First-principles data

monoclinic C15H15BF4N2 [P21] | r2SCAN+rVV10 | volume of the conventional unit cell: 654.2 Å³ | number of atoms in the cell: 74
trigonal Re2SSe2Te [P3m1] | PBE+D3(BJ) | volume of the conventional unit cell: 118.2 Å³ | number of formula units Z: 1
rhombohedral ordered HfSi1.5Ge2.5 [R3m] | GGA-PBEsol | volume of the conventional unit cell (hexagonal axes, 30 atoms): 708.5 Å³ | volume per atom: 23.62 Å³
InAl3As4 [Amm2] | GFN1-xTB (tight binding) | volume of the conventional unit cell: 352.8 Å³ | number of formula units Z: 2